Er3As2Te [P-3m1, no. 164] / r2SCAN+rVV10 / bulk modulus B 83 GPa
38.4Ta2O5-21.6Al2O3-40HfO2 glass (mol%) / r2SCAN+rVV10 (remark: a learned potential made the glass) / harmonic specific heat at 100 K 0.130 J g⁻¹ K⁻¹ / harmonic specific heat at 150 K 0.196 J g⁻¹ K⁻¹ / harmonic specific heat at 200 K 0.250 J g⁻¹ K⁻¹ / harmonic specific heat at 250 K 0.291 J g⁻¹ K⁻¹ / harmonic specific heat at room temperature 0.323 J g⁻¹ K⁻¹ / harmonic specific heat at 400 K 0.366 J g⁻¹ K⁻¹